Computed values

Q: What does r²SCAN + SOC give for hole-type charge carriers in BiCa2O6Sb (space group R3, rhombohedral)?
A: The S (900 K, doping 1e+18 cm⁻³) is 792 μV/K, the S (900 K, doping 1e+19 cm⁻³) is 594 μV/K, the S (900 K, doping 1e+20 cm⁻³) is 395 μV/K and the S (900 K, doping 1e+21 cm⁻³) is 194 μV/K.